{"compound": "titanium rhodium zinc silicide (TiRh4Zn2Si)", "space_group": "P4/mmm, No. 123", "method": "r2SCAN", "resistivity times mean free path along worst axis [×10⁻¹⁶ Ω m²]": 23.6}
{"compound": "Ni-Ga compound Ni3Ga2", "space_group": "R-3m, No. 166", "method": "r2SCAN", "resistivity times mean free path along worst axis [×10⁻¹⁶ Ω m²]": 16.9}
{"compound": "Ta-Rh-Au compound TaRhAu2", "space_group": "Pmma, No. 51", "method": "r2SCAN", "resistivity times mean free path along worst axis [×10⁻¹⁶ Ω m²]": 126}
{"compound": "Ba-Pd-Zn compound BaPdZn3", "space_group": "Cmcm, No. 63", "method": "r2SCAN", "resistivity times mean free path along worst axis [×10⁻¹⁶ Ω m²]": 30.9}
{"compound": "Ba-Zn-Al compound Ba2Zn3Al", "space_group": "Cm, No. 8", "method": "r2SCAN", "resistivity times mean free path along worst axis [×10⁻¹⁶ Ω m²]": 32.4}
{"compound": "ordered Zr0.5Ti1.5Co", "space_group": "Cmcm, No. 63", "method": "r2SCAN", "resistivity times mean free path along worst axis [×10⁻¹⁶ Ω m²]": 21.5, "spin polarisation of current [%]": 12}
{"compound": "lanthanum iron copper carbide (La2FeCuC)", "space_group": "P4/mmm, No. 123", "method": "r2SCAN", "resistivity times mean free path along worst axis [×10⁻¹⁶ Ω m²]": 33.2}
{"compound": "LaMnSi", "space_group": "P4/nmm", "method": "r2SCAN", "resistivity times mean free path along worst axis [×10⁻¹⁶ Ω m²]": 90.0}
{"compound": "Y-Ag-Al compound Y3AgAl2", "space_group": "P4/mmm, No. 123", "method": "r2SCAN", "resistivity times mean free path along worst axis [×10⁻¹⁶ Ω m²]": 23.0}
{"compound": "barium chromium sulfide (BaCr5S8)", "space_group": "C2/m, No. 12", "method": "r2SCAN", "resistivity times mean free path along worst axis [×10⁻¹⁶ Ω m²]": 266}
{"compound": "terbium nickel germanide (TbNiGe2)", "space_group": "Cmcm, No. 63", "method": "r2SCAN", "resistivity times mean free path along worst axis [×10⁻¹⁶ Ω m²]": 23.9}
{"compound": "lanthanum palladium platinum silicide (La2Pd4Pt2Si)", "space_group": "I4/mmm, No. 139", "method": "r2SCAN", "resistivity times mean free path along worst axis [×10⁻¹⁶ Ω m²]": 41.0}